DFT results

- BaHgSe2 [Pmc21], Ba-on-Hg antisite, site 2b at 0.5 0.14 0.51, in the growth that favours it most: r2SCAN+rVV10 with HSE06 band edges formation energy with Fermi level in mid gap 1.29 eV
- ordered W0.5Mo0.5S2 [P-6m2], W-on-Mo antisite, in the growth that favours it most: r2SCAN+rVV10 with HSE06 band edges formation energy with Fermi level in mid gap 0.03 eV
- ScSb3Te6 [R-3m], Sb-on-Sc antisite, in the growth that favours it most: r2SCAN+rVV10 with HSE06 band edges (remark: further charges may be stable; Its formation energy is below zero at every Fermi level, so either the crystal takes up this defect in bulk, or a competing phase that would limit it isn't listed) formation energy with Fermi level in mid gap -0.23 eV
- sodium metaphosphate [P-1], Ca substituting for Na, site 2i at 0.42 0.74 0.7, in the growth that favours it most: r2SCAN with HSE06 band edges (remark: further charges may be stable) formation energy with Fermi level in mid gap 0.42 eV